First-principles data

crystal	symmetry	theory	number of interstitial electrons per formula unit
tetragonal Sc₂MgAu	P4/mmm, tetragonal	r2SCAN meta-GGA	0.86
Sc7Ru3	C2/m	r2SCAN meta-GGA	0.50
tetragonal ZrTiRu	P4/nmm, tetragonal	r2SCAN meta-GGA	0.08
tetragonal Y₅Pd₂Al	I4/mcm, tetragonal	r2SCAN meta-GGA	0.09
tetragonal Sc₉ZrAl₂	P4/mmm, tetragonal	r2SCAN meta-GGA	0.30
trigonal Sr₉Bi₃N₂	P3̄m1, trigonal	r²SCAN+rVV10	0.81
hexagonal Ba₄Sr₅	P6₃/mcm, hexagonal	r2SCAN meta-GGA	0.12
monoclinic Sr₈As₂N₃	C2/m, monoclinic	r²SCAN+rVV10	0.28